Simulation summary

| crystal | space group | case | method | remark | result | experimental value |
|---|---|---|---|---|---|---|
| cubic LiSr4Mo3O12 | Im-3m, no. 229 | - | HSE | - | calculated band-gap energy 1.56 eV | - |
| monoclinic NaCa2LaS4 | P2/m, no. 10 | - | r²SCAN | - | E(VB) − E(VB−1) 0.00 eV | - |
| tetragonal Ru3Co3Ni | I4mm, no. 107 | (001) biaxial strain, ε = -1.5% | GGA-PBEsol | - | lattice parameter a 2.539 Å; lattice parameter c 24.98 Å; mass per unit volume 11.11 g/cc; nearest-neighbor distance averaged over all atoms 2.488 Å; minimum first-shell coordination distance d_min of Ru 2.521 Å; first-shell Ru bond distance (max.) 2.658 Å | - |
| tetragonal Rb2MoBr2F4 | I4/mmm, no. 139 | - | r2SCAN+U+rVV10 | - | ΘCW -0.65 K | - |
| orthorhombic Zr6O2N | Pnnm, no. 58 | boron interstitial defect (B_i) | r²SCAN | - | binding energy of a single interstitial B atom 0.55 eV; ΔV on adding one B atom 6.8 Å³; Δμ_tot of the cell upon incorporation of a single B atom 0.00 μ_B | - |
| tetragonal YPt2Ge2 | P4/nmm, no. 129 | - | r²SCAN | - | compression modulus 143 GPa | - |
| triclinic BaBi6O4(PO4)4 | P-1, no. 2 | - | r²SCAN | - | number of 5p electrons per barium atom in filled states 5.9; centre of gravity of the occupied Ba 5p states with respect to the top of the valence band -9.96 eV; number of 6s electrons per bismuth atom in filled states 1.8; centre of gravity of the occupied Bi 6s states with respect to the top of the valence band -7.81 eV; number of 6p electrons per bismuth atom in filled states 1.3; centre of gravity of the occupied Bi 6p states with respect to the top of the valence band -3.59 eV | - |
| monoclinic Sr2PdPtP2 | Pc, no. 7 | - | r²SCAN | - | lowest optical phonon frequency at Γ (imaginary shown as negative) 77.00 cm-1 | - |
| hexagonal Sr6IrBi2 | P-62m, no. 189 | - | r2SCAN+rVV10 | - | free-carrier plasma frequency 0.53 eV; root-mean-square Fermi velocity 1.34 ×10⁵ m/s; product of resistivity and mean free path 269 ×10⁻¹⁶ Ω m²; smallest intraband plasma frequency 0.44 eV; max. plasma freq. 0.68 eV; ρ0λ along the best axis 186 ×10⁻¹⁶ Ω m² | - |
| alpha-V2C | - | one carbon and one vanadium atom with their lattice sites swapped, charge: 0 | r²SCAN | ends as another defect, in which an exchanged atom lies far from the site that it was given | defect formation energy E_form of a closely spaced antisite pair 7.77 eV | - |
| tetragonal Ca2Cu4AuGe3 | P-4m2, no. 115 | - | r²SCAN | - | minimum Cu–Ge interatomic distance 2.35 Å; minimum Cu–Au interatomic distance 2.53 Å; minimum Ca–Cu interatomic distance 3.17 Å | - |
| tetragonal Ba3Np2O7 | I4/mmm, no. 139 | - | r²SCAN | - | mass per unit volume 7.55 g/cc; ΔE vs. competing phases 24 meV/atom; cohesive energy (E_coh) 6.19 eV per atom | - |
| orthorhombic CuCrO2 | Cmcm, no. 63 | -3% [100] uniaxial strain | optPBE-vdW | - | calculated band-gap energy 1.20 eV | unstrained CuCrO2 (R-3m): band gap 3.2 eV |
| orthorhombic Ba3Ag4Sn4 | Immm, no. 71 | - | r²SCAN | - | formation energy from the elements -0.44 eV per atom | - |
| cubic Ni3S4 | Fd-3m, no. 227 | neutral vacant nickel site (Va_Ni), Wyckoff 8a, (x, y, z) = (0.12, 0.12, 0.12), Ni-rich chemical potentials | r²SCAN | - | unrelaxed defect formation energy 1.62 eV; change in total magnetic moment -0.2 μ_B | - |
| orthorhombic SrCa3Sn2 | Pmc21, no. 26 | - | r2SCAN + SOC | The undoped crystal's own electrons and holes change the coefficient by 10 μV/K or more up to 10¹⁸ per cm³ at 600 K and up to 10¹⁹ at 900 K, and the second set's often at heavier doping and lower temperature too. Those values, of which some even have their sign reversed, hang on the gap, and on giving electrons and holes the same relaxation time. r2SCAN usually makes a gap too narrow. HSE06 gives these bands a gap of 0.57 eV | S_undoped(300 K) -258 μV K⁻¹; S_undoped(600 K) -160 μV K⁻¹; S_undoped(900 K) -147 μV K⁻¹ | - |
| monoclinic SrSc2F8 | C2/m, no. 12 | - | r²SCAN | - | ω_max 574 cm-1; highest zone-center longitudinal optical phonon frequency 574 cm-1; mean phonon frequency 286 cm-1; Debye characteristic temperature from the first moment of the phonon spectrum 549 K; widest phononic band gap 0 cm-1; zero-point energy correction 53.2 meV/atom | - |
| hexagonal Hf6IrBi2 | P-62m, no. 189 | - | r²SCAN | - | minimum Hf–Ir interatomic distance 2.66 Å; minimum Hf–Bi interatomic distance 3.04 Å | - |
| monoclinic Ba2LaNbO6 | C2/m, no. 12 | - | r²SCAN | - | E(VB) − E(VB−1) 0.04 eV | - |
| monoclinic K2EuSiSe5 | P21/c, no. 14 | - | r2SCAN+rVV10 | - | electric field gradient (EFG) Vzz at europium nuclei -7.78 ×10²¹ V/m²; η of the EFG at Eu 0.49; magnitude of the Eu quadrupole coupling constant 170 MHz; maximum europium nuclear quadrupole resonance (NQR) frequency 48.9 MHz; electric field gradient (EFG) Vzz at silicon nuclei 1.42 ×10²¹ V/m²; η of the EFG at Si 0.72 | - |
| Hf2Co2Si | Cmmm | - | r²SCAN | - | magnitude of the Co quadrupole coupling constant 91.1 MHz; maximum cobalt nuclear quadrupole resonance (NQR) frequency 19.5 MHz; electric field gradient (EFG) Vzz at silicon nuclei -7.08 ×10²¹ V/m²; η of the EFG at Si 0.63 | - |
| olivine-type Ca2SnS4 | - | - | r2SCAN+rVV10 | without LO-TO splitting | top zone-centre optical mode 382 cm-1 | - |
| orthorhombic TlCuHfSeS2 | Cmcm, no. 63 | - | r²SCAN | - | average Bader charge of Tl 0.67 e; average Bader charge of Cu 0.40 e; average Bader charge of Hf 2.18 e; average Bader charge of Se -0.99 e; average Bader charge of S -1.13 e | - |
| CaBr2Cl2 | P-1 | - | GGA-PBEsol | doubtful | electron effective mass 0.93 m0 | - |